DFT results

| Crystal | Space group | Theory | Result |
|---|---|---|---|
| Cu5Al | P-62m, hexagonal | r²SCAN | unit-cell volume (6 atoms) 71.23 Å³ |
| Heusler LuPd2Pb | Fm-3m, cubic | r²SCAN | unit cell volume (Z = 4) 310.7 Å³ |
| CsTlZn2Sb2 | P-3m1 | GGA-PBEsol | conventional cell volume (6 atoms) 187.9 Å³; volume per atom 31.31 Å³ |
| ordered Rb0.5K0.5WO3 | Fm-3m, cubic | GGA-PBEsol | cell volume (40 atoms) 487.8 Å³ |
| GaSe2 | P-1 | r2SCAN+rVV10 | volume of the unit cell (6 atoms) 159.8 Å³ |
| Zr3B4 | Immm, orthorhombic | PET-OMat-S (machine-learned potential) | unit-cell volume (14 atoms) 170.2 Å³ |
| ZnZrN2 | Pna2_1, orthorhombic | r2SCAN+rVV10 | unit cell volume (16 atoms) 214.7 Å³ |
| Bi2SbTe4 | Imma | GGA-PBEsol | unit-cell volume 955.6 Å³; number of atoms in the cell 28; volume per atom 34.13 Å³ |